Computed values

Formula; Symmetry; Functional; r2SCAN resistivity of a square wire of width 8 nm at 300 K, including any spin-orbit correction [μΩ-cm]; Drude scattering time τ at 300 K [fs]; Phonon-limited resistivity at 77 K from the Ziman formula (r2SCAN, including any spin-orbit correction) [μΩ-cm]; r2SCAN plasma frequency [eV]; d ln ρe-ph/dT at T = 300 K (r2SCAN, SOC-corrected where applicable) [% per K]; r2SCAN electrical resistivity anisotropy ratio (max/min, including any SOC correction)
orthorhombic AlRhY; Pnma, no. 62; r²SCAN; 37.9; 7.98; 8.06; 3.68; 0.357; 4.66